First-principles data

## trigonal In$_2$PtRh$_3$La$_2$ (P3m1, #156)
r2SCAN results
Fermi-level DOS projected onto La 5d orbitals (per eV per La atom): 0.60
Fermi-level DOS projected onto La 4f orbitals (per eV per La atom): 0.043
Fermi-level DOS projected onto Rh 4d orbitals (per eV per Rh atom): 0.43
Fermi-level DOS projected onto Pt 5d orbitals (per eV per Pt atom): 0.16
Fermi-level DOS projected onto In 5s orbitals (per eV per In atom): 0.054
Fermi-level DOS projected onto In 5p orbitals (per eV per In atom): 0.40

## monoclinic Sr$_4$BiO$_{13}$P$_3$ (P2$_1$/m, #11)
r2SCAN results
remark: has imaginary modes
static dielectric constant ε$_0$: 11.4

## rhombohedral Ga$_7$Cu$_2$Sc$_3$ (R-3m, #166)
r2SCAN results
Cu–Ga nearest-neighbor distance: 2.47 angstrom
distance between nearest gallium atoms: 2.55 angstrom
Sc–Cu nearest-neighbor distance: 3.03 angstrom
Sc–Ga nearest-neighbor distance: 3.03 angstrom

## hexagonal Pd$_5$Ru (P-62m, #189), under uniaxial strain of +1.5% in the [11-20] direction
MACE-MPA-0 (machine-learned potential) results
remark: without LO-TO splitting
highest optical phonon frequency at Γ: 175 cm-1

## Mn2FeReO6 (P21/c)
r2SCAN+U results
enthalpy of formation: -1.83 eV atom⁻¹

## tetragonal FeMn$_2$H$_5$ (P4/nmm, #129)
r2SCAN results
atomic volume: 7.3 A^3/atom

## tetragonal Pt$_6$MnZr (P4/mmm, #123)
r2SCAN results
⟨ε$_2$^inter⟩ (λ = 800–2500 nm): 28.8
mean absorption cross section per unit volume of a small sphere in water at wavelengths from 700 to 1350 nm: 3.8 μm² per μm³
mean absorption cross section per unit volume of a small sphere in water at wavelengths from 400 to 700 nm: 8.5 μm² per μm³

## orthorhombic CuFrO (Cmcm, #63)
PET-MAD-S 1.6 (machine-learned potential) results
softest optical mode frequency at q = 0 (negative if unstable): 40.28 cm-1